Computed values

compound  space group  method  result
In2Sb4TeSe7  No. 6  rev-vdW-DF2  unit-cell volume (14 atoms) 379.9 Å³
SiSn  No. 5  HSE  conventional cell volume (20 atoms) 530.9 Å³; volume per atom 26.54 Å³